First-principles data

Q: What does MACE-MPA-0 (machine-learned potential) give for PbSnTi2O6 (P4/mmm)?
A: The unit cell volume (10 atoms) is 124.2 Å³.

Q: What does r2SCAN give for Sr4TaP (P-3m1)?
A: The cell volume is 3414 Å³, the number of atoms in the cell is 78 and the volume per atom is 43.77 Å³.

Q: What does PBEsol+D3 give for BiSbSe2Te (R3m)?
A: The unit-cell volume (hexagonal axes) is 416.9 Å³, the number of formula units Z is 3 and the volume per atom is 27.80 Å³.

Task: estimate the PBEsol result for Sn4Se5 (I4/m).
Answer: conventional cell volume 480.6 Å³, number of formula units Z 2 and volume per atom 26.70 Å³

Task: estimate the r2SCAN result for Zr32SiTe31 (Cm).
Answer: unit cell volume (128 atoms) 3155 Å³

Q: What does PBEsol give for NiCuAl3 (R3m)?
A: The volume of the unit cell (hexagonal axes, Z = 3) is 201.2 Å³ and the volume per atom is 13.42 Å³.

Task: estimate the BEEF-vdW result for Sn2SiGe2 (R3m).
Answer: unit cell volume (hexagonal axes, 30 atoms) 851.6 Å³ and volume per atom 28.39 Å³

Q: What does MACE-MPA-0 (machine-learned potential) give for CdTiN2 (R-3m)?
A: The cell volume (hexagonal axes) is 139.3 Å³ and the number of formula units Z is 3.

Task: estimate the PBEsol result for ordered ZnS0.5Se0.5 (R3m).
Answer: conventional cell volume (hexagonal axes, 24 atoms) 498.0 Å³

Q: What does r2SCAN give for Na4WSe4S (P-1)?
A: The volume of the unit cell (Z = 4) is 1091 Å³ and the volume per atom is 27.27 Å³.

Q: What does PBEsol give for YCuSi (Cmcm)?
A: The conventional cell volume is 216.0 Å³, the number of atoms in the cell is 12 and the volume per atom is 18.00 Å³.

Task: estimate the PBE result for Si5C3Ge2 (I-4m2).
Answer: volume of the conventional unit cell 282.9 Å³, number of formula units Z 2 and volume per atom 14.15 Å³